Computed values

Calculations on Se (selenium) [C222_1, #20] with r²SCAN and r²SCAN+rVV10 yield a static ε_r of 8. Measurements on Se (amorphous) find a static permittivity of 6 (approximate).
Calculations on InTl3Sb2Te2Se4 [P2/m, #10] with DFT (r2SCAN) yield a static ε_r of 121.